Computed values

AlSe₂ (#164) / r2SCAN+rVV10 / cell volume (3 atoms) 62.46 Å³ / volume per atom 20.82 Å³
ZnSnO₂ (#107) / r2SCAN / cell volume (8 atoms) 127.2 Å³
Na₂Te₂AsPO₁₀ (#1) / r2SCAN / cell volume (Z = 1) 219.3 Å³
SiGe₅ (#44) / HSEsol / cell volume 262.5 Å³ / number of atoms in the cell 12